## triclinic Ni3Cs4O6 (P-1, no. 2)
r2SCAN+U shifted to the HSE06 gap results
computed absorption threshold measured from the band-gap energy: 0.13 eV
direct absorption onset at α = 10 μm⁻¹: 2.45 eV
coefficient of direct absorption for 589 nm light: 0.00 per μm
ideal solar cell efficiency for a 0.5 μm thick absorber with direct absorption only: 15.6 %

## BiMn2PaO8 (I-4m2)
r2SCAN+U shifted to the HSE06 gap results
computed absorption threshold measured from the band-gap energy: 0.15 eV
direct absorption onset at α = 10 μm⁻¹: 2.59 eV
coefficient of direct absorption for 589 nm light: 0.28 per μm
ideal solar cell efficiency for a 0.5 μm thick absorber with direct absorption only: 18.0 %